Computed values

formula & symmetry & system & functional & n-type carrier mobility at 900 K computed with AMSET [cm²/(V s)] & μ$_{e}$ (AMSET, 900 K, second-best axis) [cm²/(V s)] & polar optical phonon (POP) fraction of intrinsic electron scattering at 900 K [%] & inverse electron lifetime due to polar phonons in the impurity-free crystal at 900 K [per ps] & AMSET carrier mobility at an n-type doping level of 10¹⁹ cm⁻³ and T = 900 K [cm²/(V s)] & n-type electrical conductivity from AMSET at a carrier density of 10¹⁹ cm⁻³ and T = 900 K [S/cm] \\
\hline
AgCu$_{2}$Sc$_{3}$Se$_{6}$ & P31m & temperature: 900, bands: hse06, carriers: electrons, doping: 19 & AMSET without the carriers' screening of phonons (r2SCAN's bands fitted to HSE06's, with spin-orbit coupling) & 4 & 6 & 93 & 334.8 & 4 & 6 \\